{"compound": "Y2Cu3", "space_group": "Cmcm", "system": "(010) surface, slab: large", "method": "r2SCAN meta-GGA", "adsorption energy of H2O by r2SCAN [eV]": -0.85, "adsorption energy of NH3 by r2SCAN [eV]": -0.94, "adsorption energy of H2O less that of NH3 by r2SCAN [eV]": 0.092}